Computed values

Formula, Symmetry, Theory, Remark, Result
K2In, No. 191, r2SCAN, -, cell volume V (3 atoms) 119.0 Å³
TiSn3Te8, No. 10, rVV10, -, volume of the unit cell (Z = 1) 387.3 Å³
TaSe2Br2, C2/m, r2SCAN+D4, -, conventional cell volume (20 atoms) 521.4 Å³
Cr4NiAs5, No. 5, r2SCAN, -, conventional cell volume (40 atoms) 648.0 Å³
Ti6WIr5, No. 65, SevenNet-0 (machine-learned potential), doubtful: it relaxed to a cell whose proportions differ from the given one's by over 8%, volume of the conventional unit cell (Z = 2) 366.1 Å³
Mg2ZnSn3O6, Fmm2, MACE-MPA-0 (machine-learned potential), -, conventional cell volume 821.2 Å³; number of atoms in the cell 48
Pb2TiSnO6, No. 225, SevenNet-l3i5 (machine-learned potential), -, unit cell volume (Z = 4) 532.4 Å³
Bi2Ti3O9, Cc, r2SCANh, -, volume of the conventional unit cell (Z = 4) 703.9 Å³
SrCrHf7O16, P1, PBE0, -, cell volume (25 atoms) 312.0 Å³
Ce3ZrO8, No. 12, PBEsol, -, volume of the unit cell 300.6 Å³; number of atoms in the cell 24; volume per atom 12.53 Å³
CaAuGa, No. 62, SevenNet-l3i5 (machine-learned potential), -, volume of the unit cell (Z = 4) 262.7 Å³
BeThN, No. 63, r2SCAN, -, volume of the unit cell (12 atoms) 181.7 Å³